Computed values

Q: What does hybrid DFT (HSE06) give for Pb2HgSSe2 in P3m1 (on the lattice of Cd2HgSSe2) (remark: doubtful: a control may not isolate what it is meant to, or may not be quite as described)?
A: The computed minimum direct band gap is 0.933 eV.